Mo<sub>6</sub>Al<sub>2</sub>C (I4/mmm, No. 139)
functional: r2SCAN meta-GGA
DOS within ~0.2 eV of E<sub>F</sub>: 0.760 states/eV per atom